Simulation summary

rhombohedral Sc$_6$SbO$_{12}$ in R-3, No. 148 | DFT (r2SCAN) | Sc-site V$_{zz}$ -3.47 ×10²¹ V/m² | η$_Q$(Sc) 0.91 | magnitude of the Sc quadrupole coupling constant 18.5 MHz | maximum scandium nuclear quadrupole resonance (NQR) frequency 3.60 MHz | Sb-site V$_{zz}$ 5.86 ×10²¹ V/m² | η$_Q$(Sb) 0.00
orthorhombic WRuIrCo in Pmmm, No. 47 | hybrid DFT (HSE06) (remark: without LO-TO splitting) | highest-frequency Γ mode without LO–TO splitting 244 1/cm